| formula | symmetry | functional | correction by diffusion Monte Carlo to the cohesive energy [eV per atom] |
|---|---|---|---|
| zinc-blende BeSe | F-43m, #216 | diffusion Monte Carlo on cohesion (with LDA's fixed nodes, against r²SCAN) | -0.13 |